Simulation summary

r2SCAN meta-GGA gives trirutile lithium hexafluorotitanate a unit-cell volume (Z = 2) of 189.7 Å³. r2SCAN meta-GGA predicts that CdGaSbS [R3m] has a unit-cell volume (hexagonal axes) of 325.9 Å³ and a number of atoms in the cell of 12. r2SCAN meta-GGA predicts that Cs2RbCd2F7 [I4/mmm, tetragonal] has a unit-cell volume (Z = 2) of 465.6 Å³. PET-OMat-S (machine-learned potential) gives Hf2W3N5 [P-6m2, hexagonal] a unit-cell volume of 109.4 Å³, a number of formula units Z of 1 and a volume per atom of 10.94 Å³. PET-OMat-S (machine-learned potential) gives CdSnCl6 [R-3] a unit-cell volume (hexagonal axes, 24 atoms) of 635.8 Å³ and a volume per atom of 26.49 Å³. DFT (PBEsol) gives lithium platinate [C2/m, monoclinic] a unit-cell volume of 221.9 Å³ and a number of formula units Z of 4. optB88-vdW predicts that HfZr2PtAu2Al3 [Amm2] has a unit-cell volume of 329.4 Å³ and a number of atoms in the cell of 18. r2SCAN meta-GGA gives VFe2Ni9 [Immm, orthorhombic] (remark: doubtful) a unit-cell volume (Z = 2) of 260.6 Å³ and a volume per atom of 10.86 Å³. r2SCAN+rVV10 gives NiIn6Bi2 [P-62m, hexagonal] a unit-cell volume of 227.6 Å³ and a number of formula units Z of 1. r2SCAN+rVV10 gives C15H13N3O2 [P-1, triclinic] a unit-cell volume of 607.2 Å³, a number of atoms in the cell of 66 and a volume per atom of 9.200 Å³. r2SCAN meta-GGA gives La9Ga4 [I4/m] a unit-cell volume (Z = 2) of 801.6 Å³ and a volume per atom of 30.83 Å³. r2SCAN meta-GGA predicts that AgTh3AsO5 [P4/nmm, tetragonal] has a unit-cell volume of 322.4 Å³ and a number of formula units Z of 2. DFT (PBEsol) predicts that NbZr3O8 [P-4m2, tetragonal] has a unit-cell volume of 130.7 Å³ and a number of atoms in the cell of 12. LAK gives KTaO3 [Pm-3m] a unit-cell volume (Z = 1) of 64.66 Å³ and a volume per atom of 12.93 Å³. HSEsol gives Cu2PdCl4 [P-1, triclinic] a unit-cell volume of 143.5 Å³ and a number of formula units Z of 1. PET-OMat-S (machine-learned potential) gives PtNi3Ge2 [P3m1, trigonal] a unit-cell volume of 157.5 Å³, a number of formula units Z of 2 and a volume per atom of 13.12 Å³. HSE06 hybrid DFT gives ordered In0.5Al0.5Se [I-42d, tetragonal] a unit-cell volume of 450.4 Å³, a number of atoms in the cell of 16 and a volume per atom of 28.15 Å³. HSE06 hybrid DFT predicts that MoTc3AlB4 [Pmm2, orthorhombic] has a unit-cell volume of 91.62 Å³, a number of formula units Z of 1 and a volume per atom of 10.18 Å³. DFT (PBE) gives YPdSb [P6_3mc, hexagonal] a unit-cell volume (18 atoms) of 426.6 Å³. r2SCAN meta-GGA gives ScPdAuAg [I-4m2, tetragonal] a unit-cell volume of 135.9 Å³ and a number of atoms in the cell of 8. r2SCAN+rVV10 predicts that KPdIO6 [P312] has a unit-cell volume (9 atoms) of 135.5 Å³. RPBE predicts that K2OsF5Br [I4mm, tetragonal] has a unit-cell volume (Z = 2) of 411.0 Å³. PET-OMat-S (machine-learned potential) gives NaIn [Fd-3m] a unit-cell volume (Z = 8) of 420.2 Å³ and a volume per atom of 26.27 Å³. DFT (PBEsol) predicts that β-Pd3Mg [Pm-3m] has a unit-cell volume of 59.55 Å³ and a number of atoms in the cell of 4. r2SCAN+U gives PtVO2 [C2/m] a unit-cell volume (Z = 2) of 91.04 Å³. rev-vdW-DF2 predicts that ZrS2I2 [C2/m, monoclinic] has a unit-cell volume (Z = 4) of 621.6 Å³. PET-OMAD-S (machine-learned potential) predicts that MgS [P63mc] has a unit-cell volume (8 atoms) of 180.4 Å³. HISS gives AgSb3Te4 [I4/mmm, tetragonal] a unit-cell volume (16 atoms) of 469.5 Å³. r2SCAN meta-GGA gives SrAg2GaS4 [I-42m, tetragonal] a unit-cell volume (16 atoms) of 348.2 Å³. r2SCAN meta-GGA gives LiMgBeH5 [C2/c, monoclinic] a unit-cell volume of 290.6 Å³, a number of formula units Z of 4 and a volume per atom of 9.080 Å³. r2SCAN meta-GGA predicts that Ba4IrIn [C2/c, monoclinic] has a unit-cell volume of 952.8 Å³ and a number of atoms in the cell of 24. HSE12s predicts that WNb3C3 [R3m, rhombohedral] has a unit-cell volume (hexagonal axes, 21 atoms) of 249.1 Å³.